monoclinic Sr₂N₂Br (C2/c, monoclinic) | r²SCAN | Vzz at the Sr nucleus 3.73 ×10²¹ V/m² | asymmetry parameter of the electric field gradient at Sr 0.65 | absolute value of the nuclear quadrupole coupling constant of strontium 27.5 MHz | maximum strontium nuclear quadrupole resonance (NQR) frequency 4.42 MHz | Vzz at the N nucleus -6.97 ×10²¹ V/m² | asymmetry parameter of the electric field gradient at N 0.19
SrNiPuS3 (Cmcm) | r²SCAN | Vzz at the Sr nucleus 3.07 ×10²¹ V/m² | asymmetry parameter of the electric field gradient at Sr 0.40 | absolute value of the nuclear quadrupole coupling constant of strontium 22.6 MHz | maximum strontium nuclear quadrupole resonance (NQR) frequency 3.72 MHz | Vzz at the Ni nucleus -2.56 ×10²¹ V/m² | asymmetry parameter of the electric field gradient at Ni 0.62
trigonal Hf₂Pd₃CuAl₂ (P3m1, trigonal) | r²SCAN | Vzz at the Cu nucleus -1.47 ×10²¹ V/m² | asymmetry parameter of the electric field gradient at Cu 0.00 | absolute value of the nuclear quadrupole coupling constant of copper 7.82 MHz | maximum copper nuclear quadrupole resonance (NQR) frequency 3.91 MHz
V2RhC (P63/mmc) | r²SCAN | Vzz at the V nucleus 0.16 ×10²¹ V/m² | asymmetry parameter of the electric field gradient at V 0.00 | absolute value of the nuclear quadrupole coupling constant of vanadium 0.201 MHz | maximum vanadium nuclear quadrupole resonance (NQR) frequency 0.043 MHz | Vzz at the Rh nucleus -0.69 ×10²¹ V/m² | asymmetry parameter of the electric field gradient at Rh 0.00
orthorhombic Mg₂PdBi₂ (Ibam, orthorhombic) | r²SCAN | Vzz at the Mg nucleus -1.42 ×10²¹ V/m² | asymmetry parameter of the electric field gradient at Mg 0.93 | absolute value of the nuclear quadrupole coupling constant of magnesium 6.83 MHz | maximum magnesium nuclear quadrupole resonance (NQR) frequency 1.83 MHz | Vzz at the Pd nucleus -3.22 ×10²¹ V/m² | asymmetry parameter of the electric field gradient at Pd 0.85
rhombohedral SrSnO₃ (strontium tin oxide) (R3̄, rhombohedral) | r²SCAN | Vzz at the O nucleus 5.84 ×10²¹ V/m² | asymmetry parameter of the electric field gradient at O 0.83 | absolute value of the nuclear quadrupole coupling constant of oxygen 3.61 MHz | maximum oxygen nuclear quadrupole resonance (NQR) frequency 0.982 MHz
monoclinic KYbSiS₄ (P2₁, monoclinic) | r²SCAN | Vzz at the K nucleus 0.90 ×10²¹ V/m² | asymmetry parameter of the electric field gradient at K 0.55 | absolute value of the nuclear quadrupole coupling constant of potassium 1.32 MHz | maximum potassium nuclear quadrupole resonance (NQR) frequency 0.691 MHz | Vzz at the Si nucleus -0.90 ×10²¹ V/m² | asymmetry parameter of the electric field gradient at Si 0.64
triclinic C₁₅H₁₂AuNO₂ (P1̄, triclinic) | r2SCAN+rVV10 | Vzz at the N nucleus -1.14 ×10²¹ V/m² | absolute value of the nuclear quadrupole coupling constant of nitrogen 0.561 MHz | maximum nitrogen nuclear quadrupole resonance (NQR) frequency 0.517 MHz
tetragonal SrMg₂InGa (I4mm, tetragonal) | r²SCAN | Vzz at the Sr nucleus 2.97 ×10²¹ V/m² | asymmetry parameter of the electric field gradient at Sr 0.00 | absolute value of the nuclear quadrupole coupling constant of strontium 21.9 MHz | maximum strontium nuclear quadrupole resonance (NQR) frequency 3.65 MHz | Vzz at the Mg nucleus 0.47 ×10²¹ V/m² | asymmetry parameter of the electric field gradient at Mg 0.26
hexagonal KLiZnH₄ (P6₃, hexagonal) | r²SCAN | Vzz at the K nucleus -0.91 ×10²¹ V/m² | asymmetry parameter of the electric field gradient at K 0.00 | absolute value of the nuclear quadrupole coupling constant of potassium 1.33 MHz | maximum potassium nuclear quadrupole resonance (NQR) frequency 0.666 MHz | Vzz at the Li nucleus 0.065 ×10²¹ V/m² | asymmetry parameter of the electric field gradient at Li 0.00
monoclinic NaYGe₂O₆ (C2/c, monoclinic) | r²SCAN | Vzz at the Na nucleus 1.38 ×10²¹ V/m² | asymmetry parameter of the electric field gradient at Na 0.85 | absolute value of the nuclear quadrupole coupling constant of sodium 3.46 MHz | maximum sodium nuclear quadrupole resonance (NQR) frequency 1.93 MHz | Vzz at the Y nucleus 1.28 ×10²¹ V/m² | asymmetry parameter of the electric field gradient at Y 0.43
orthorhombic Ba₅IrBi₂ (Pnma, orthorhombic) | r2SCAN+rVV10 | Vzz at the Bi nucleus 13.2 ×10²¹ V/m² | asymmetry parameter of the electric field gradient at Bi 0.38 | absolute value of the nuclear quadrupole coupling constant of bismuth 134 MHz | maximum bismuth nuclear quadrupole resonance (NQR) frequency 22.1 MHz